Simulation summary

At the r2SCAN meta-GGA level, rhombohedral Al4SiGe3O14 (R-3m) shows a unit cell volume (hexagonal axes) of 593.9 Å³, a number of formula units Z of 3 and a volume per atom of 8.999 Å³.

According to PET-OMat-S (machine-learned potential), BiRuO3 (R3c) has a unit cell volume (hexagonal axes) of 370.5 Å³ and a number of formula units Z of 6.

At the DFT (PBE) level, trigonal VWN2 (P3m1) shows a unit cell volume of 76.25 Å³ and a number of formula units Z of 2.

According to HSE12s+SOC, cubic Cu3ZrS4 (P-43m) has a unit cell volume of 183.4 Å³, a number of atoms in the cell of 8 and a volume per atom of 22.93 Å³.

According to DFT-LDA, marcasite ruthenium diphosphide has a unit cell volume of 84.48 Å³ and a number of formula units Z of 2.

At the r2SCAN meta-GGA level, CSi4 (I41/amd) shows a unit cell volume of 315.2 Å³ and a number of atoms in the cell of 20.

According to rev-vdW-DF2, 6R-PbI2 (R-3m) has a unit cell volume (hexagonal axes, Z = 3) of 383.7 Å³.

According to r²SCAN+D4, trigonal HgAs (P-3m1) has a unit cell volume (4 atoms) of 109.4 Å³ and a volume per atom of 27.36 Å³.

According to r²SCAN+D4, hexagonal lanthanum sulfide iodide (P63mc) has a unit cell volume of 223.9 Å³, a number of atoms in the cell of 6 and a volume per atom of 37.32 Å³.

According to DFT (PBE), cubic Ti3TaC4 (Pm-3m) has a unit cell volume of 83.86 Å³ and a number of atoms in the cell of 8.

At the MACE-MPA-0 (machine-learned potential) level, rhombohedral silver aluminum diselenide (R-3m) shows a unit cell volume (hexagonal axes, Z = 3) of 245.5 Å³ and a volume per atom of 20.46 Å³.

According to r²SCAN+D3(BJ)+SOC, orthorhombic ZnBaTe2O7 (Ama2) has a unit cell volume (Z = 4) of 618.0 Å³.

At the r²SCAN+U+rVV10 level, monoclinic ScNi2NaO6 (Cc) shows a unit cell volume of 482.4 Å³ and a number of atoms in the cell of 40.

According to r2SCAN meta-GGA, monoclinic MoW2Si6 (C2/m) has a unit cell volume of 241.1 Å³ and a number of formula units Z of 2.

According to r2SCAN meta-GGA, orthorhombic AuNi2Ta (Fmmm) has a unit cell volume (16 atoms) of 219.5 Å³.

According to r²SCAN+D4, epsilon-iron monosilicide (P213) has a unit cell volume of 84.64 Å³, a number of formula units Z of 4 and a volume per atom of 10.58 Å³.

At the SevenNet-0 (machine-learned potential) level, TlNO3 (R3m) shows a unit cell volume (hexagonal axes) of 271.9 Å³ and a number of atoms in the cell of 15.

At the DFT (PBEsol) level, rhombohedral Ge3N2 (R-3m) shows a unit cell volume (hexagonal axes, 15 atoms) of 186.2 Å³.

According to AM05, orthorhombic MgAg2GeS2Se2 (Fmm2) has a unit cell volume (32 atoms) of 759.9 Å³.

According to r²SCAN+rVV10, rhombohedral Sn2CsSbS4 (R-3m) has a unit cell volume (hexagonal axes) of 642.0 Å³ and a number of atoms in the cell of 24.

According to r2SCAN meta-GGA, tetragonal Al4MgSc5 (P4/mmm) has a unit cell volume (Z = 1) of 199.1 Å³.

According to r2SCAN meta-GGA, cubic SnTiSr2O6 (Fm-3m) has a unit cell volume of 506.3 Å³, a number of atoms in the cell of 40 and a volume per atom of 12.66 Å³.

According to r2SCAN meta-GGA, cubic GaCu3 (Pm-3m) has a unit cell volume of 48.56 Å³ and a number of atoms in the cell of 4.

According to r2SCAN meta-GGA, orthorhombic zirconium digermanide (Cmcm) has a unit cell volume (Z = 4) of 218.9 Å³.

At the BEEF-vdW level, triclinic TiZrHfSSe5 (P1) shows a unit cell volume of 234.6 Å³ and a number of atoms in the cell of 9.

According to SevenNet-0 (machine-learned potential), CaIrO3-type Ga2O3 (Cmcm) has a unit cell volume (20 atoms) of 192.5 Å³.

At the r²SCAN+U level, tetragonal PdNiLi2F6 (I4/mmm) shows a unit cell volume of 279.0 Å³ and a number of atoms in the cell of 20.

At the r²SCAN+rVV10 level, AgCoP (F-43m) shows a unit cell volume (Z = 4) of 180.4 Å³.

According to r²SCAN+rVV10, monoclinic VGa2CoTe6 (C2/m) has a unit cell volume (40 atoms) of 1098 Å³.

At the DFT (PBEsol) level, tetragonal Cu3SrSi (P4/nmm) shows a unit cell volume (10 atoms) of 171.3 Å³ and a volume per atom of 17.13 Å³.

According to rev-vdW-DF2, hexagonal YHBrI (P63mc) has a unit cell volume (8 atoms) of 193.6 Å³.

At the PET-OMat-S (machine-learned potential) level, tetragonal AlPt3 (P4/mbm) shows a unit cell volume of 241.4 Å³ and a number of atoms in the cell of 16.